LaYIr2P2O2 in P4mm | DFT (r2SCAN) | Vzz(O) -1.50 ×10²¹ V/m² | η of the EFG at O 0.56 | O quadrupolar coupling magnitude 0.931 MHz | position of the highest-frequency peak in the oxygen NQR spectrum 0.265 MHz
CsH2N in P2_1/m | r²SCAN+D4 | computed bandgap 2.61 eV
SrCaLaCu2ZnSi3 in Ama2 | DFT (r2SCAN) | volume 21.7 Å³/atom
Pt2RhSi in Fmmm | DFT (r2SCAN) | plasma frequency ωp 3.32 eV | root-mean-square Fermi velocity 2.82 ×10⁵ m/s | ρ·λ 13.6 ×10⁻¹⁶ Ω m² | smallest principal plasma frequency 2.99 eV | Drude plasma energy (maximum over directions) 3.51 eV | best-axis ρλ 12.0 ×10⁻¹⁶ Ω m²
AgAuF4 in Immm | r²SCAN+rVV10 | formation energy per atom -1.16 eV per atom
(110)-oriented ScTiO surface in P4/nmm | DFT (r2SCAN) | specific surface energy 1.38 J/m²
Rh3Be5 in Cmmm | DFT (r2SCAN) | average Rh Bader charge -2.51 e | average Be Bader charge 1.51 e
NaLi2Ru6O12 in P-6, (11-20) surface, ending in NaLi (out of NaLi2) over O | DFT (r2SCAN) | WF 3.87 eV